Computed values

GGA-PBEsol run on Zr3N4 in I-43d finished: unit cell volume = 435.7 Å³, number of formula units Z = 4
r²SCAN run on half-Heusler HfPdSn finished: volume of the unit cell (12 atoms) = 253.1 Å³